r2SCAN+D3(BJ) gives SnGeSSe3 [Pm] a mean distance from Sn to its 6 nearest neighbours of 2.652 Å and a mean distance from Ge to its 6 nearest neighbours of 2.549 Å.